Calculated properties

AlGa3Sb4 (P-43m) by r²SCAN+rVV10 -> enthalpy of mixing ΔH_mix from the F4̄3m end members GaSb and AlSb 3.382 meV atom⁻¹